Calculated properties

Q: What does r²SCAN give for Hf₂ZrAs₂ (P4/mbm, tetragonal)?
A: The ΔEf is -1.0 eV per atom.

Q: What does optB88-vdW give for cubic Ti₂C?
A: The ΔEf is -0.7 eV per atom.